Calculated properties

orthorhombic Zn11Ni2Fe4La5 (Cmmm, #65) by PBE => volume of the conventional unit cell (44 atoms) 824.6 Å³
Heusler AlPd2Zr (Fm-3m, #225) by PBEsol => unit cell volume (Z = 4) 260.2 Å³
hexagonal ZnPtSr (P-62m, #189) by r²SCAN+SOC => unit cell volume 196.2 Å³, number of formula units Z 3
orthorhombic Mn4Te3S (Cmcm, #63) by r²SCAN+rVV10 => unit cell volume 711.7 Å³, number of formula units Z 4, volume per atom 22.24 Å³
orthorhombic CrCs2O3 (Cmce, #64) by PBE+U => volume of the unit cell 1104 Å³, number of formula units Z 8
hexagonal NiCeGe (P6_3/mmc, #194) by r2SCAN => volume of the conventional unit cell (Z = 2) 115.6 Å³, volume per atom 19.26 Å³
hexagonal Sn6Mn6Zr (P6/mmm, #191) by r2SCAN => unit cell volume (Z = 1) 244.8 Å³
tetragonal Ag6YSi2 (P4/mmm, #123) by r2SCAN => cell volume V 161.3 Å³, number of formula units Z 1, volume per atom 17.92 Å³
orthorhombic SnMg3Se2Te2 (Pmmm, #47) by PBE => unit cell volume (Z = 1) 209.5 Å³
rhombohedral ZnPt2Li (R3m, #160) by r2SCAN => conventional cell volume (hexagonal axes, Z = 3) 170.4 Å³
In2GaAsSb2 (P3m1) by r2SCAN => volume of the conventional unit cell (6 atoms) 185.4 Å³
YClAt2 (R3m) by PET-MAD-S 1.6+D3(BJ) (machine-learned potential) => unit cell volume (hexagonal axes, 12 atoms) 438.8 Å³
KO3Cl phase II (R3m, #160) by PBE (remark: doubtful: it relaxed to a cell whose proportions differ from the given one's by over 8%) => volume of the conventional unit cell (hexagonal axes) 275.0 Å³, number of formula units Z 3
orthorhombic AlCoRuW (Pmmm, #47) by PET-OMat-S (machine-learned potential) => conventional cell volume (Z = 1) 54.93 Å³
CdBeSSe (R3m) by PBEsol => volume of the unit cell (hexagonal axes) 246.8 Å³, number of formula units Z 3
trigonal ZrSi3O8 (P3, #143) by SevenNet-l3i5 (machine-learned potential) => unit cell volume (12 atoms) 228.3 Å³, volume per atom 19.02 Å³
Sn4SSeTe2 (Cmmm) by N12 => cell volume V 458.9 Å³, number of formula units Z 2
orthorhombic ZnMg2P2 (Ibam, #72) by PET-OMat-S (machine-learned potential) => volume of the unit cell 367.8 Å³, number of atoms in the cell 20
trigonal Ag2PtMg6 (P-3m1, #164) by SevenNet-l3i5 (machine-learned potential) => unit cell volume (Z = 1) 172.6 Å³
trigonal As2Te (P-3m1, #164) by r²SCAN+rVV10 => cell volume 244.9 Å³, number of atoms in the cell 9, volume per atom 27.21 Å³
tetragonal YC2 by MACE-MPA-0 (machine-learned potential) => unit cell volume 83.79 Å³, number of formula units Z 2
rhombohedral Ga2BeO4 (R-3, #148) by r2SCAN => unit-cell volume (hexagonal axes) 1407 Å³, number of atoms in the cell 126
rhombohedral La4Ba3O9 (R3, #146) by HSE06 => cell volume (hexagonal axes, 48 atoms) 943.2 Å³, volume per atom 19.65 Å³
Ga3AlAs2Sb2 (R3m) by r²SCAN+SOC => cell volume V (hexagonal axes) 622.4 Å³, number of formula units Z 3